With r2SCAN meta-GGA, we obtain for Fe (space group Fm-3m) (remark: doubtful) a unit cell volume (4 atoms) of 39.69 Å³ and a volume per atom of 9.923 Å³.
Calculations on Bi2As4SeTe8 (space group Cm) with PBE+D3(BJ) yield a unit-cell volume of 859.8 Å³ and a number of formula units Z of 2.
With r2SCAN meta-GGA, we obtain for CuGaS2 (space group P63/mmc) a unit-cell volume of 154.0 Å³ and a number of formula units Z of 2.
Calculations on FeRh4 (space group I4/m) with HSE06 hybrid DFT (remark: not the ground state) yield a unit cell volume (Z = 2) of 135.2 Å³ and a volume per atom of 13.52 Å³.
With DFT (PBEsol), we obtain for Sc5Sb4Te (space group Immm) a volume of the conventional unit cell of 490.1 Å³ and a number of formula units Z of 2.
Calculations on ZnNi2Sb (space group Fm-3m) with optB88-vdW yield a unit cell volume (Z = 4) of 228.2 Å³.
With DFT (PBE), we obtain for Co6Hg3Al2 (space group P63/mcm) a unit-cell volume (Z = 2) of 330.2 Å³ and a volume per atom of 15.01 Å³.
With DFT (PBE), we obtain for Ta2HfNbCo6Ga2 (space group P3m1) a unit cell volume of 162.8 Å³ and a number of formula units Z of 1.
With r2SCAN+D3(BJ), we obtain for Zn2SnGeAs4 (space group I-4) a volume of the unit cell of 376.2 Å³ and a number of formula units Z of 2.
Calculations on K2ClI (space group R-3m) with DFT-LDA yield a volume of the conventional unit cell (hexagonal axes, 12 atoms) of 402.7 Å³ and a volume per atom of 33.56 Å³.
With EAM (force field), we obtain for AgAl (space group P3m1) (remark: doubtful: it relaxed to a cell whose proportions differ from the given one's by over 8%) a volume of the unit cell (Z = 4) of 134.3 Å³.
With HSE06 hybrid DFT, we obtain for Ba(IO3)2·H2O (space group C2/c) a unit-cell volume (Z = 4) of 739.2 Å³.
Calculations on NbSiC2 (space group R3m) with PET-MAD-S 1.6 (machine-learned potential) yield a conventional cell volume (hexagonal axes, Z = 3) of 146.3 Å³.
With DFT-LDA, we obtain for Bi4SbO4I (space group C2/m) a conventional cell volume (20 atoms) of 404.8 Å³.
With r2SCAN+rVV10, we obtain for WOSe (space group Pmm2) a volume of the conventional unit cell of 1184 Å³, a number of formula units Z of 24 and a volume per atom of 16.45 Å³.
With DFT (PBE), we obtain for ScCrO3 (space group R3c) a cell volume (hexagonal axes, 30 atoms) of 320.7 Å³.
Calculations on Mo2SSeTe2 (space group P3m1) with SevenNet-0+D3(BJ) (machine-learned potential) yield a unit cell volume of 128.9 Å³ and a number of atoms in the cell of 6.
Calculations on BaAu3Sb (space group Cmcm) with r2SCAN meta-GGA yield a unit cell volume of 511.8 Å³ and a number of atoms in the cell of 20.
With r2SCAN+rVV10, we obtain for CrVO4-type InPO4 (space group Cmcm) a cell volume V of 287.5 Å³, a number of atoms in the cell of 24 and a volume per atom of 11.98 Å³.
Calculations on Sn2Nb2O5 (space group P21/c) with r2SCAN+rVV10 yield a cell volume V of 1134 Å³ and a number of atoms in the cell of 72.
Calculations on Tl4HClBr2 (space group P2/m) with DFT (PBEsol) yield a conventional cell volume (Z = 1) of 238.9 Å³.
With MACE-MPA-0 (machine-learned potential), we obtain for PdRhCo4Pt2 (space group P2/m) a volume of the unit cell (Z = 1) of 107.7 Å³.
With rev-vdW-DF2, we obtain for Sb4S3 (space group R-3m) a volume of the conventional unit cell (hexagonal axes, Z = 3) of 547.6 Å³ and a volume per atom of 26.08 Å³.
With DFT (PBEsol), we obtain for MnCo2Pd8 (space group C2/m) a volume of the unit cell of 304.7 Å³ and a number of formula units Z of 2.